monoclinic BiAgCl₄ (#15)
functional: r²SCAN shifted to the HSE06 gap + spin-orbit coupling
long-wavelength index of refraction: 2.09
high-frequency dielectric constant ε∞: 4.37
refractive index n (λ = 589 nm): 2.21
long-wavelength birefringence: 0.093
birefringence Δn at 589 nm: 0.142
Abbe's number: 11

cubic ZnRuMnV (#216)
functional: r²SCAN
L*: 77
CIE 1976 a* coordinate: 1
yellowness (b*): -2
chroma C*: 3

tetragonal Zn₉Cu₄Sr (#140)
functional: r²SCAN
avg. Bader vol. (Sr): 18.9 Å3
avg. Bader vol. (Cu): 14.8 Å3
avg. Bader vol. (Zn): 14.7 Å3

Pd6In2SnSb (P-6m2), on the lattice of Ni6In2SnSb
functional: r²SCAN
density of states N(E) averaged over approximately EF ± 0.2 eV: 0.340 states/eV per atom

ZrHfO₄ (#7), (Al_Zr–Mg_Hf) defect complex, long-range-ordered alloy
functional: HSE
remark: Al_Zr–Mg_Hf can rearrange into a lower defect
binding energy for EF = Ev + Eg/2 (positive = bound): -0.08 eV
binding energy for n-type limit, EF = Ec (positive = bound): -0.08 eV

orthorhombic MgSnPbTe₃ (#44)
functional: GGA-PBEsol
atomic volume: 30.3 Å3/atom

KLiSb2Se4 (Cmcm)
functional: r²SCAN+rVV10
principal EFG component Vzz at the K site: 0.81 ×10²¹ V/m²
K quadrupolar asymmetry parameter ηQ: 0.21
magnitude of the K quadrupole coupling constant: 1.18 MHz
K NQR frequency ν_NQR (highest line): 0.593 MHz
principal EFG component Vzz at the Li site: -0.093 ×10²¹ V/m²
Li quadrupolar asymmetry parameter ηQ: 0.95

Cd2HgZnSe3S (Pmm2), +1.2% biaxial strain in the (001) plane
functional: PET-MAD-S 1.6 (machine-learned potential)
atomic volume: 26.6 Å3/atom

monoclinic FeCa₂SbO₆ (#11)
functional: HSE
calculated bandgap: 3.67 eV

monoclinic CrTeSe₄ (#10), evaluated at temperature T = 300 K
functional: r²SCAN+rVV10
cubic anharmonic force as a percentage of the harmonic force at classical thermal displacements: 16
Γ_4ph as a percentage of Γ_total for heat-carrying phonons: 5
percentage of κ_lat carried by phonon coherences: 1

hexagonal NbFrTe₃ (#186)
functional: r²SCAN+rVV10
4d-projected electron count per Nb site in the occupied bands: 4.1
occupied Nb 4d band center relative to the Fermi level: -3.06 eV
5s-projected electron count per Te site in the occupied bands: 1.8
occupied Te 5s band center relative to the Fermi level: -11.03 eV
5p-projected electron count per Te site in the occupied bands: 4.4
occupied Te 5p band center relative to the Fermi level: -2.47 eV

orthorhombic CaBaO₂ (#62), V_Ca center
functional: r²SCAN with HSE06 band edges
remark: further charges may be stable
ε(+/0) − Ev: 0.24 eV
Ec − ε(+/0): 4.02 eV
ε(-/2-) − Ev: 1.15 eV
Ec − ε(-/2-): 3.12 eV